Computed values

## tetragonal Ge<sub>2</sub>Si (space group P4<sub>3</sub>2<sub>1</sub>2, No. 96)
r2SCANh results
calculated minimum direct band gap: 1.53 eV
calculated E<sub>gap</sub> with SO coupling: 1.50 eV
ρ<sub>calc</sub>: 4.83 g cm⁻³
energy relative to competing phases: 199 meV atom⁻¹